{"formula": "LaAgTe2", "sg": "P-421m", "xc": "r²SCAN+rVV10", "principal EFG component Vzz at the Ag site [×10²¹ V/m²]": 4.68, "η of the EFG at Ag": 0.00, "principal EFG component Vzz at the La site [×10²¹ V/m²]": -3.94, "η of the EFG at La": 0.93, "La quadrupolar coupling constant CQ (absolute value) [MHz]": 19.6, "highest nuclear quadrupole resonance frequency of lanthanum [MHz]": 3.81}
{"formula": "Fr2KRhF6", "sg": "#225", "xc": "r2SCAN", "calculated smallest direct gap [eV]": 2.73, "calculated E_gap with SO coupling [eV]": 2.62, "calculated smallest direct gap including spin–orbit coupling (SOC) [eV]": 2.62}
{"formula": "ZrSiS (001)/TlInTe2 (100) interface, coincidence cell 2", "xc": "r²SCAN+rVV10", "remark": "this method failed a lab check: work of separation", "work of separation per unit area [J/m2]": 0.266}
{"formula": "Cu2HgGeSeS3", "sg": "#8", "case": "Sm(Hg) center", "xc": "r²SCAN with HSE06 band edges", "remark": "4f levels left out", "(+1/0) level relative to the valence band maximum [eV]": 0.94, "(+1/0) level's depth below the conduction band minimum [eV]": 0.01}
{"formula": "MgZnNiTi3O9", "sg": "#143", "xc": "r²SCAN+U", "magnetic moment per atom [μB per atom]": 0.00}
{"formula": "zinc titanium nitride (ZnTiN2)", "sg": "#122", "xc": "PBEsol", "average electron effective mass [m_0]": 0.70}
{"formula": "RbNa5H6", "sg": "#189", "xc": "r2SCAN", "average volume per atom [A^3/atom]": 16.2}
{"formula": "Sr3(BO3)P", "sg": "#194", "case": "O(P) center", "xc": "r²SCAN with HSE06 band edges", "(+1/0) level relative to the valence band maximum [eV]": 1.70, "(+1/0) level's depth below the conduction band minimum [eV]": 1.21, "(0/-1) level relative to the valence band maximum [eV]": 2.57, "(0/-1) level's depth below the conduction band minimum [eV]": 0.34}